[DFT-r2SCAN] Co-Ni-Pd compound Co2Ni8Pd (C2/m, monoclinic): mean Co Bader volume = 10.4 Å³, mean Ni Bader volume = 10.7 Å³, mean Pd Bader volume = 14.5 Å³
[DFT-r2SCAN] Ho-Ir-In compound HoIrIn (P-62m, hexagonal): mean Ho Bader volume = 16.0 Å³, mean Ir Bader volume = 27.0 Å³, mean In Bader volume = 19.8 Å³
[r2SCAN+rVV10] Nb3TeAt7 (P3m1, trigonal): mean Nb Bader volume = 16.8 Å³, mean Te Bader volume = 35.2 Å³, mean At Bader volume = 41.8 Å³
[r2SCAN+U] Cs2NpF7 (C2/c): mean Cs Bader volume = 34.4 Å³, mean Np Bader volume = 13.6 Å³, mean F Bader volume = 14.7 Å³
[DFT-r2SCAN] calcium platinum oxide CaPt2O6 (P-31m, trigonal): mean Ca Bader volume = 12.2 Å³, mean Pt Bader volume = 12.0 Å³, mean O Bader volume = 13.3 Å³
[DFT-r2SCAN] KH2PO4 (Fdd2): mean K Bader volume = 20.1 Å³, mean H Bader volume = 1.2 Å³, mean P Bader volume = 2.9 Å³, mean O Bader volume = 17.7 Å³
[DFT-r2SCAN] Sc-Pt-Zn compound Sc6PtZn3 (P21/m, monoclinic): mean Sc Bader volume = 13.1 Å³, mean Pt Bader volume = 33.3 Å³, mean Zn Bader volume = 27.4 Å³
[DFT-r2SCAN] Ca2Au3In6 (P-62m): mean Ca Bader volume = 16.0 Å³, mean Au Bader volume = 31.6 Å³, mean In Bader volume = 24.7 Å³